1. Ru(0001) deposited on Nb2O5(100): r2SCAN+rVV10 (remark: this method failed a lab check: a work of adhesion's change between two substrates) interfacial work of separation 1.57 J/m², Wad (capped at 2γ_metal) 1.57 J/m², wetting angle θ 121 deg
2. Al2SnAs2 (No. 166): r2SCAN+rVV10 magnetic moment per atom 0.00 μB/atom